r2SCAN+rVV10 run on glassy Al0.78Hf0.16Ta0.06O1.64 (remark: a learned potential made the glass; this method failed its lab check; its conductivities tend to be low) finished: κAF at 100 K = 0.420 W/(m K), κAF at 150 K = 0.671 W/(m K), κAF at 200 K = 0.874 W/(m K), κAF at 250 K = 1.03 W/(m K), κAF at 400 K = 1.29 W/(m K), κAF at 500 K = 1.38 W/(m K)
r2SCAN+rVV10 run on amorphous Si78Mg22 oxynitride with 78% N (remark: a learned potential made the glass; this method failed its lab check; its conductivities tend to be low) finished: κAF at 600 K = 1.61 W/(m K)
r2SCAN+rVV10 run on glassy Hf0.65Ba0.35OxNy (N/(N+O) = 0.31) (remark: a learned potential made the glass; this method failed its lab check; its conductivities tend to be low) finished: κAF at 100 K = 0.332 W/(m K), κAF at 150 K = 0.420 W/(m K), κAF at 200 K = 0.485 W/(m K), κAF at 250 K = 0.532 W/(m K), κAF at 400 K = 0.606 W/(m K), κAF at 500 K = 0.629 W/(m K)
r2SCAN+rVV10 run on glassy As0.4Te0.6 (remark: a learned potential made the glass; this method failed its lab check; its conductivities tend to be low) finished: κAF at 600 K = 0.130 W/(m K)